Computed values

Formula	Symmetry	System	Functional	Result
MgHgS2	Cm	(010) surface, 5.7 Å film	HISS	surface ionization potential 6.67 eV
tetragonal Li₂InBS₄	No. 82	-	PET-OMat-S (machine-learned potential)	polycrystalline shear modulus in the Voigt-Reuss-Hill approximation 19.74 GPa; Hill Young's modulus E_H 52.05 GPa; elastic constant C11 71.03 GPa; elastic constant C12 26.82 GPa; elastic constant C13 43.40 GPa; elastic constant C33 61.30 GPa
orthorhombic Y₃TiN₄(010) slab	No. 65	-	r2SCAN	surface energy 1.09 J/m2
Ru4NiSi5	C2/m	-	PBEsol	lowest zone-center optical phonon frequency (negative if imaginary) 84.65 cm-1